Calculated properties

PBEsol+DMFT run on tetragonal Hf2TiCN2 in I4/mmm, on the lattice of Hf2ZrCN2 finished: Sommerfeld coefficient = 4.554 mJ/(mol K²)
PBEsol+DMFT run on tetragonal Sc4HfTiCo6 in I4/mmm finished: Sommerfeld coefficient = 44.83 mJ/(mol K²)
PBEsol+DMFT run on hexagonal NbB2 in P63/mmc finished: Sommerfeld coefficient = 0.687 mJ/(mol K²) [experiment: NbB2 (P6/mmm): Sommerfeld coefficient 2.331 mJ/(mol K²)]
PBEsol+DMFT run on trigonal Ni9Ga2Ge in P-3m1 finished: Sommerfeld coefficient = 58.01 mJ/(mol K²)
PBEsol+DMFT run on orthorhombic Ti3AlO in Cmcm finished: Sommerfeld coefficient = 9.780 mJ/(mol K²)
PBEsol+DMFT run on (10-10) hexagonal Y2RuIn3 surface in P63/mmc, 5.0 Å film finished: Sommerfeld coefficient = 10.836 mJ/(mol K²)
PBEsol+DMFT run on tetragonal Rh4InAl3 in P4/mmm, -3% biaxial strain in the (001) plane finished: Sommerfeld coefficient = 5.040 mJ/(mol K²)
PBEsol+DMFT run on tetragonal VPt8 in I4/mmm finished: Sommerfeld coefficient = 23.445 mJ/(mol K²)